First-principles data

| Crystal | Space group | Case | observed | Functional | Remark | Result |
|---|---|---|---|---|---|---|
| Cd2(AsO4)F | #15 | - | - | r²SCAN | - | electron mass (at 17° from a) 0.35 m_e; electron mass (across that direction) 0.33 m_e |
| BaSr2MgSi2O8 | P-3m1 | Ba vacancy | - | r2SCAN with HSE06 band edges | further charges may be stable | emission width at 300 K (electron capture at charge -1) 0.79 eV |
| Zr3FeGe3 | C2/m | - | - | r²SCAN | - | states at the Fermi level per eV per atom of its element (Zr 4d) 0.54; states at the Fermi level per eV per atom of its element (Fe 3d) 0.71; states at the Fermi level per eV per atom of its element (Ge 4s) 0.006; states at the Fermi level per eV per atom of its element (Ge 4p) 0.084 |
| Bi4SnTe4 | #12 | - | - | GFN1-xTB (tight binding) | doubtful: it relaxed to a cell whose proportions differ from the given one's by over 8% | volume 30.1 Å³/atom |
| CeCd2I8 | #12 | - | - | r2SCAN+rVV10 | - | field gradient Vzz (Cd) -8.13 ×10²¹ V/m²; field gradient's asymmetry (Cd) 0.34 |
| MgAu2Zn4 | P42/mnm | - | - | r²SCAN | - | width of hyperbolic range 0.00 eV; mean interband ε2 from 800 to 2500 nm 49 |
| ordered Sn0.4Ge0.2Si0.4 | #166 | ε_biax = -1.6% in the (0001) plane | - | r²SCAN | - | lowest optical phonon at the zone centre (negative if imaginary) 33.07 cm⁻¹ |
| tetragonal cesium azide | #140 | - | density 3.5 g/cm³ (approximate) | r²SCAN | - | density 3.33 g/cm³; cohesive energy 3.95 eV/atom |
| Cr3Co | Pm-3n | -0.8% uniaxial strain along [001] | - | r²SCAN | - | net magnetic moment 0.69 μB/atom |
| tetragonal AgInS2(101)/tetragonal AgAlSe2(101) heterojunction | - | - | - | r2SCAN+rVV10 with dielectric-dependent hybrid r2SCAN band edges | not checked against measurements | valence offset (film less substrate) 0.01 eV; conduction offset (film less substrate) -1.01 eV |
| Ni2Cu2Sn | I4mm | - | - | r²SCAN | - | lowest optical phonon at the zone centre (negative if imaginary) 110.2 cm⁻¹ |
| In4SbP3 | Pm-3m | - | - | r²SCAN | - | volume 22.8 Å³/atom |